DFT results

1. orthorhombic CuPt$_2$Nb in Pmmn, orthorhombic: r²SCAN states at the Fermi level per eV per atom of its element (Nb 4d) 0.84, states at the Fermi level per eV per atom of its element (Pt 5d) 0.23, states at the Fermi level per eV per atom of its element (Cu 3d) 0.11
2. tetragonal BeMgSi$_2$P$_4$ in I-4, tetragonal, V$_\text{Si}$ center, 2d position, fractional coordinates 0, 0.5, 0.75: r2SCAN with HSE06 band edges unpaired electrons (charge +2) 0.00, unpaired electrons (charge +1) 1, unpaired electrons (charge 0) 0.00
3. tetragonal NH$_4$AgWS$_4$ in I-4, tetragonal: r2SCAN+rVV10 energy above hull 28 meV/atom, cohesive energy 3.89 eV/atom, density 3.98 g/cm³, formation energy with spin-orbit coupling -0.431 eV/atom
4. orthorhombic AlFeNb in Amm2, orthorhombic: r²SCAN volume 14.5 Å³/atom
5. tetragonal MnMo$_4$SiB$_2$ in I4/mcm, tetragonal: r²SCAN energy of formation -0.46 eV/atom
6. orthorhombic CoCu$_2$Ru$_2$ in Immm, orthorhombic: r²SCAN density 10.23 g/cm³, mean distance to the nearest neighbour 2.571 Å, lattice constant a 2.657 Å, lattice constant b 3.594 Å, lattice constant c 13.19 Å, mean distance from the Cu site to its 12 nearest neighbours 2.614 Å
7. tetragonal MgRbCsF$_4$ in I4mm, tetragonal: HSE06 theoretical band gap 8.23 eV
8. monoclinic UY$_2$Ca$_3$As$_6$ in C2/m, monoclinic: r2SCAN shifted to the HSE06 gap + SOC refractive index at long wavelengths 3.45, electronic permittivity 11.9, refractive index at 589 nm 3.98, birefringence at long wavelengths 0.235, birefringence at 589 nm 0.220, onset of direct absorption at 1 per μm 1.24 eV
9. MgSn(SO4)2 in C2/m, electrons: r2SCAN + SOC Seebeck coefficient at 600 K (doping 1e+18 per cm³) -722 μV/K, Seebeck coefficient at 600 K (doping 1e+19 per cm³) -523 μV/K, Seebeck coefficient at 600 K (doping 1e+20 per cm³) -327 μV/K, Seebeck coefficient at 600 K (doping 1e+21 per cm³) -143 μV/K
10. hexagonal ordered W$_{0.5}$Mo$_{0.5}$Se$_2$ in P-6m2, hexagonal, V$_\text{Se}$ center, 2g position, fractional coordinates 0, 0, 0.37, growth environment where the defect forms most readily: r2SCAN+rVV10 with HSE06 band edges formation energy with Fermi level at valence band top (charge 0) 2.16 eV, formation energy with Fermi level at valence band top (charge -1) 3.09 eV, formation energy with Fermi level at valence band top (charge -2) 4.78 eV
11. tetragonal Au$_4$Mg$_3$Ca in P4/mmm, tetragonal: HSE06 energy of formation -0.59 eV/atom
12. tetragonal ordered CuTe$_{0.5}$S$_{0.5}$ in P-4m2, tetragonal: HSE06 theoretical band gap 0.00 eV
13. CuAsO4 in C2/m, Pr on Cu's site, in equilibrium with the phases into which the crystal would decompose: r2SCAN+rVV10 with HSE06 band edges (remark: further charges may be stable) formation energy with Fermi level at valence band top (charge 0) 1.86 eV
14. tetragonal CuCaRb$_2$F$_6$ in P4/mmm, tetragonal: HSE06 theoretical least direct gap 4.16 eV
15. (C2H6)(CH4)(HCl)2(PBrF2) in P1: r2SCAN+rVV10 net moment 0.00 μB/atom
16. ThPd in Pnma: r²SCAN width of hyperbolic range 0.00 eV, mean interband ε2 from 800 to 2500 nm 49
17. rhombohedral HfBi$_2$CaO$_6$ in R3, rhombohedral, Cr$_\text{Hf}$ center: r2SCAN with HSE06 band edges (remark: further charges may be stable) unpaired electrons (charge +2) 0.00, unpaired electrons (charge +1) 1, unpaired electrons (charge 0) 2, unpaired electrons (charge -1) 3
18. Y2OTe2 in Ibam: r2SCAN+rVV10 shifted to the HSE06 gap refractive index at 589 nm (along a) 3.07, refractive index at 589 nm (along b) 4.22, refractive index at 589 nm (along c) 3.30
19. rhombohedral AlF$_3$(10-14)/orthorhombic P$_2$O$_5$(100) interface: r2SCAN+rVV10 with HSE06 band edges valence offset (film less substrate) -1.80 eV, conduction offset (film less substrate) 1.34 eV
20. Fe3Si in Pm-3m: r²SCAN plasma frequency 5.58 eV, rms Fermi velocity 5.34 ×10⁵ m/s, resistivity times mean free path 9.23 ×10⁻¹⁶ Ω m², spin polarisation of current 60 %
21. orthorhombic PdCs$_3$O$_2$ in Pnnm, orthorhombic: r2SCAN+rVV10 energy above hull 36 meV/atom, cohesive energy 3.12 eV/atom, density 5.27 g/cm³
22. rhombohedral ReLa$_6$O$_{12}$ in R-3, rhombohedral: r²SCAN quadrupole coupling size (Re) 965 MHz, highest NQR line (Re) 290 MHz
23. trigonal ordered Cd$_{0.75}$Mg$_{0.25}$S$_{0.75}$Se$_{0.25}$ in P3m1, trigonal: r²SCAN density 4.361 g/cm³, mean distance to the nearest neighbour 2.526 Å, lattice constant a 4.171 Å, lattice constant c 13.56 Å, mean distance from the Mg site to its 4 nearest neighbours 2.490 Å
24. C$_2$ErU in No. 166: r²SCAN volume 15.8 Å³/atom